DFT results

crystal; space group; system; theory; μe (AMSET, 900 K) [cm²/Vs]; AMSET electron mobility along the second-best axis at 900 K [cm²/Vs]; polar optical phonon (POP) fraction of intrinsic electron scattering at 900 K [%]; electron POP scattering rate at 900 K (undoped crystal) [per ps]; μn from AMSET at 900 K and 10¹⁹ electrons/cm³ [cm²/Vs]; electrical conductivity σ calculated with AMSET for 10¹⁹ cm⁻³ electron doping at 900 K [S/cm]
AgScTe₂; R3m; temperature: 900, bands: hse06, carriers: electrons, doping: 19; AMSET without the carriers' screening of phonons (r2SCAN's bands fitted to HSE06's, with spin-orbit coupling); 13; 16; 94; 193.9; 12; 21
wulfenite (lead molybdate); I4₁/a; temperature: 900, bands: hse06, carriers: electrons, doping: 19; AMSET without the carriers' screening of phonons (r2SCAN's bands fitted to HSE06's, with spin-orbit coupling); 1; 2; 100; 973.1; 1; 2